Compound, Symmetry, Method, Remark, Result
Ni₅Ti₃, No. 123, DFT-PBEsol, -, cell volume V (8 atoms) 98.33 Å³
ZrAc₂Se₅, No. 62, DFT-r2SCAN, -, volume of the conventional unit cell 857.6 Å³; number of formula units Z 4
CuAgAu₂, No. 225, DFT-PBE, -, cell volume 267.7 Å³; number of atoms in the cell 16
lithium fluoride, No. 225, DFT-PBE, -, cell volume V 66.89 Å³; number of formula units Z 4
K₄SiGeP₄, No. 23, AM05, -, unit-cell volume (20 atoms) 556.0 Å³; volume per atom 27.80 Å³
Ta₂NaKO₆, No. 38, r2SCAN+rVV10, -, conventional cell volume 249.1 Å³; number of formula units Z 2
B2 CuPd, No. 221, DFT-r2SCAN, -, conventional cell volume (2 atoms) 26.46 Å³
AlKSb₄, No. 62, DFT-r2SCAN, -, unit cell volume (Z = 4) 810.2 Å³; volume per atom 33.76 Å³
SnNd₃N, No. 221, DFT-PBEsol, -, cell volume (Z = 1) 115.2 Å³; volume per atom 23.05 Å³
Au₂BaSiSe₄, No. 23, DFT (LDA), doubtful: it relaxed to a cell whose proportions differ from the given one's by over 8%, conventional cell volume 405.3 Å³; number of atoms in the cell 16
WAs, No. 129, DFT (LDA), -, volume of the unit cell (Z = 2) 60.67 Å³; volume per atom 15.17 Å³
HgZn3SeSTe2, Cm, Stillinger-Weber (force field), -, volume of the conventional unit cell (16 atoms) 416.4 Å³
Pb4Sn4SeS5Te2, Fmm2, DFT-r2SCAN, -, cell volume 1827 Å³; number of formula units Z 4
LiAg2GaAl2O6, R-3m, DFT-r2SCAN, -, "unit cell volume (hexagonal axes, 36 atoms) 370.4 Å³"
Ti₄Cu₂Co, No. 166, SevenNet-0 (machine-learned potential), -, unit cell volume (hexagonal axes) 315.5 Å³; number of formula units Z 3
PdPt₂Rh, No. 123, DFT-PBEsol, -, unit cell volume (Z = 1) 58.05 Å³; volume per atom 14.51 Å³
InAu₂Zr₂, No. 127, DFT-r2SCAN, -, unit cell volume 206.1 Å³; number of atoms in the cell 10
SrBa₂KPOTe, No. 44, r2SCAN+rVV10, -, unit cell volume 451.2 Å³; number of atoms in the cell 14
AlGaAsSb, No. 160, PBE+D4, -, "cell volume V (hexagonal axes, 12 atoms) 312.8 Å³"
In₂AgAu₂Co, No. 160, DFT-r2SCAN, -, "unit cell volume (hexagonal axes, Z = 3) 379.9 Å³"
CsSb₂, No. 227, DFT-PBEsol, -, cell volume V 807.1 Å³; number of formula units Z 8
In₄Rh₆NbTi, No. 139, MACE-MPA-0 (machine-learned potential), doubtful: it relaxed to a cell whose proportions differ from the given one's by over 8%, unit-cell volume 398.6 Å³; number of formula units Z 2; volume per atom 16.61 Å³
HgAuPd₂, No. 225, DFT-PBE, -, unit cell volume (16 atoms) 277.0 Å³
TlPS3, Immm, r2SCAN+rVV10, -, cell volume V 484.6 Å³; number of formula units Z 4